Computed values

A substitutional Pb impurity at the Sn site in ordered Sn0.2Ge0.4Si0.4 (space group P-1, #2) (1/6 substitution) was studied in BLYP (remark: doubtful: it includes the strain energy of another functional's geometry), where its substitution energy equals 0.5 eV. Within PBEsol, W substituting for Pt (site 3 of 3) in Pt3Al (space group P4/mbm) (1 in 24) is found to have a substitution energy of 1.2 eV. Within PBEsol, Ag substituting for Pd (9-fold site) in Pd3S (space group Cmcm) (1 in 24) is found to have a substitution energy of 0.3 eV. Within LDA, a substitutional Ag impurity at the Ir site in Ir2Mg2Si (space group C2/m, #12) (1/12 substitution) (remark: doubtful: it includes the strain energy of another functional's geometry) is found to have a substitution energy of 1.7 eV. A substitutional Fe impurity at the Co site (next to 4 Co and 8 Ni) in Ni4Co3W (space group I4/mmm, #139) (1/12 substitution) was studied in r²SCAN, where its substitution energy equals -0.3 eV. Within r²SCAN, a substitutional Ir impurity at the Ni site in CuNiPd6 (space group P4/mmm, #123) (1/4 substitution) is found to have a substitution energy of 0.4 eV. A substitutional vanadium impurity at the Ge site in TlAgGeF6 (space group F-43m, #216) (1/4 substitution) was studied in LDA (remark: doubtful: it includes the strain energy of another functional's geometry), where its substitution energy equals -1.6 eV. A substitutional Cd impurity at the Mo site in β-Mn-type Al2Mo3C (1/12 substitution) was studied in MACE-MPA-0 (machine-learned potential), where its substitution energy equals 2.1 eV. Within MS0, a substitutional Si impurity at the vanadium site in V2MgSr3O9 (space group P-3m1, #164) (1/6 substitution) (remark: doubtful: it includes the strain energy of another functional's geometry) is found to have a substitution energy of 1.8 eV. Within vdW-DF-C09, a substitutional Ga impurity at the Si site (4-fold site) in Co3Si7 (space group Im-3m, #229) (1/28 substitution) (remark: doubtful: it includes the strain energy of another functional's geometry) is found to have a substitution energy of -0.1 eV. Within PBEsol, a substitutional Ge impurity at the Ga site in GaZr2C (space group R3m, #160) (1/7 substitution) is found to have a substitution energy of -0.5 eV. Within HSE06, a substitutional P impurity at the Sb site in Sb2Se2Te (space group R-3m, #166) (1/14 substitution) (remark: doubtful: it includes the strain energy of another functional's geometry) is found to have a substitution energy of 0.6 eV. Nb substituting for Pd in PdSe2 (space group Pa-3) (1 in 8) was studied in SCAN (remark: doubtful: it includes the strain energy of another functional's geometry), where its substitution energy equals -0.7 eV. Within MACE-MPA-0 (machine-learned potential), a substitutional Cr impurity at the vanadium site in VTa2Si2 (space group P4/mbm, #127) (1/6 substitution) is found to have a substitution energy of 0.6 eV. Within PET-OMat-S (machine-learned potential), Ga substituting for Ge in MnCo2Ge (space group Fm-3m) (1 in 8) is found to have a substitution energy of -0.1 eV. Within HSE06, a substitutional Zn impurity at the Al site (site 3 of 4) in ordered AlP0.5As0.5 (space group R3, #146) (1/16 substitution) (remark: doubtful: it includes the strain energy of another functional's geometry) is found to have a substitution energy of 1.3 eV. A substitutional Au impurity at the Pd site in PdYMg2 (space group Cmcm, #63) (1/6 substitution) was studied in PBEsol, where its substitution energy equals 0.0 eV. Within PBEsol, a substitutional Ge impurity at the Ga site in Ga2Ag2S3Te (space group C2, #5) (1/8 substitution) is found to have a substitution energy of 1.6 eV. A substitutional Rh impurity at the Si site in davemaoite (monocalcium silicate) (space group Pm-3m, #221) (1/8 substitution) was studied in PBEsol, where its substitution energy equals 7.8 eV. Within PET-OMAD-S (machine-learned potential), Al substituting for Si in a sheet of SiTe2 (1 in 8) is found to have a substitution energy of -0.7 eV. In substituting for Zn in BaAuZn2Si (space group I4mm) (1 in 10) was studied in optB88-vdW (remark: doubtful: it includes the strain energy of another functional's geometry), where its substitution energy equals 0.1 eV. A substitutional Pb impurity at the Ga site (site 4 of 8) in ordered GaAs0.5Sb0.5 (space group Cm, #8) (1/24 substitution) was studied in r²SCAN (remark: doubtful), where its substitution energy equals 1.5 eV. A substitutional Ta impurity at the Zn site in orthorhombic zinc silicon nitride (1/8 substitution) was studied in r²SCAN, where its substitution energy equals 3.9 eV. A substitutional Br impurity at the Te site in Ni2Y5Te (space group Fmmm, #69) (1/4 substitution) was studied in HSE06, where its substitution energy equals 1.2 eV. A substitutional Ru impurity at the Ta site in hexagonal tantalum heminitride (space group P-31m, #162) (1/18 substitution) was studied in r²SCAN+SOC, where its substitution energy equals 2.1 eV. Within SevenNet-l3i5 (machine-learned potential), a substitutional Nb impurity at the Ta site in AlTa3 (space group Pm-3n, #223) (1/24 substitution) is found to have a substitution energy of -0.1 eV. A substitutional Ti impurity at the Bi site (3-fold site) in pilsenite (Bi4Te3) (space group R-3m, #166) (1/16 substitution) was studied in HSE06 (remark: doubtful: it includes the strain energy of another functional's geometry), where its substitution energy equals 1.2 eV. Nb substituting for Pt (4-fold site) in Pt2Si (space group P31m) (1 in 18) was studied in HSE06 (remark: doubtful: a reported test of magnetic order or of stability may not show what is said of it), where its substitution energy equals 1.9 eV. Within r²SCAN, a substitutional Cd impurity at the Cu site in Cu2La2O5 (space group Pbam, #55) (1/8 substitution) (remark: doubtful: the cells may be in different spin or electronic states, so their differences needn't come from the stated change) is found to have a substitution energy of 0.2 eV. Within optPBE-vdW, a substitutional Sn impurity at the Si site (site 4 of 4) in WSi4C5 (space group R3m, #160) (1/16 substitution) (remark: doubtful: it includes the strain energy of another functional's geometry) is found to have a substitution energy of 2.9 eV. Within HSE06+D3(BJ), Al substituting for Pt (site 3 of 5) in Pt5S4Se5Te (space group P3m1) (1 in 15) (remark: doubtful: it includes the strain energy of another functional's geometry) is found to have a substitution energy of -1.2 eV. A substitutional Mn impurity at the Ni site in Ga5Ni (space group I4/mcm, #140) (1/4 substitution) was studied in HSE06 (remark: doubtful), where its substitution energy equals 2.8 eV.